Computed values

Crystal	Space group	Case	Theory	Result
Na3PO4	R3c	-	r²SCAN	volume 12.2 Å^3/atom
KAsSe<sub>2</sub>	Cc	-	r²SCAN	ρ<sub>calc</sub> 3.53 g/cc; formation energy with respect to competing phases -20 meV per atom; atomisation energy per atom 2.92 eV/atom
ZnAlPS	R3m	at 600 K	r²SCAN	frequency below which phonons contribute 50% of κ<sub>L</sub> in 100 nm grains 97 1/cm; frequency below which phonons contribute 90% of κ<sub>L</sub> in 100 nm grains 214 1/cm
(110)-oriented Pt<sub>4</sub>V surface	I4/m	8.7 Å thick film	PBEsol	electron work function 5.12 eV